Computed values

Compound & Space group & System & Functional & Remark & Result \\
\hline
PtAgTlH$_{6}$ & P312 & - & DFT-r2SCAN & - & formation energy per atom 0.01 eV per atom \\
BaAgZnIn$_{2}$ & Imm2 & - & DFT-r2SCAN & - & lightness in the CIE L*a*b* color space 82; a* 0.00; color parameter b* 4; CIE 1976 a,b chroma 4 \\
VO$_{2}$F & P2$_{1}$2$_{1}$2$_{1}$ & - & DFT-r2SCAN & - & E_above_hull 48 meV atom⁻¹; cohesive energy 5.40 eV per atom; theoretical density 3.15 g/cm³ \\
Cs$_{5}$BiMo$_{4}$O$_{16}$ & C2/c & - & DFT-r2SCAN & - & electron effective mass along [101] 1.2 m0; electron effective mass at 15° from [10$\bar{1}$] 8.4 m0 \\
TiVRuSn & F$\bar{4}$3m & - & DFT (LDA) & doubtful: it includes the strain energy of another functional's geometry & formation energy per atom -0.27 eV per atom \\
LaY0.25In0.75O3 & Pnma & random alloy & DFT-HSE06 & - & computed band gap in the presence of spin-orbit coupling 4.78 eV; computed band-gap bowing 0.32 eV \\
Co2NbSe3 & P21/m & - & r2SCAN+rVV10 & - & exfoliation energy (E$_{exf}$) 22.3 meV/Å^2; exfoliation energy E$_{exf}$ 71 meV atom⁻¹; single-layer ionisation potential 4.77 eV; depth of the monolayer conduction band minimum below the vacuum level 4.59 eV; monolayer thickness between outermost atomic centers 3.52 Å \\
La$_{2}$Pd$_{3}$InSn$_{4}$ & P$\bar{4}$m2 & - & DFT-r2SCAN & - & formation energy per atom -0.78 eV per atom \\
Ce$_{3}$BeCrS$_{7}$ & P6$_{3}$ & calculated at 600 K & DFT-r2SCAN & - & size of cubic forces relative to harmonic forces in per cent for classical thermal motion 26; percent of heat-carrying phonon scattering due to four-phonon processes 8; wave-like tunneling share of κ$_{L}$ in percent 18 \\
NaEuPt$_{2}$P$_{2}$ & P6$_{3}$/mmc & - & DFT-r2SCAN & - & magnetic polarization J 0.64 T; spin polarisation P(E$_{F}$) 39 % \\
Rb$_{2}$NaCoF$_{6}$ & Immm & - & r2SCAN+U & - & avg. on-site spring constant k of Rb 44 N/m; avg. on-site spring constant k of Na 64 N/m; avg. on-site spring constant k of Co 362 N/m; avg. on-site spring constant k of F 91 N/m \\
Ga2BiP & I-42d & - & r2SCAN+rVV10 & - & bulk modulus B$_{0}$ 63 GPa \\
Re$_{3}$Se$_{2}$Te$_{4}$ & P$\bar{6}$m2 & - & DFT-r2SCAN & - & computed E$_{gap}$ 0.00 eV \\
In4Al2AsP5 & P3m1 & - & PET-MAD-S 1.6 (machine-learned potential) & - & lowest Γ-point phonon frequency excluding acoustic modes (imaginary reported as negative) 35.41 1/cm \\
MgY2O4 & Fd-3m & - & DFT-HSE06 & - & formation energy per atom -3.29 eV per atom \\
wurtzite-kesterite Ag$_{2}$ZnSiS$_{4}$ & - & phosphorus-on-silicon substitution, in the growth regime where the defect forms most readily & r2SCAN with HSE06 band edges & further charges may be stable & defect formation energy at mid-gap 0.87 eV \\